Computed values

formula	method	remark	work of separation [J/m²]
Y₂O₃(110) with a CoPt(100) overlayer	r2SCAN+rVV10	this method failed a lab check: work of separation	1.91
P63/mmc Cr2AlC(0001) on Fdd2 Sr3P4(010)	r2SCAN+rVV10	this method failed a lab check: work of separation	2.90